compound  symmetry  theory  DOS(E_F) [per eV per atom]
IrTi₃Te₆  No. 148  r²SCAN  0.53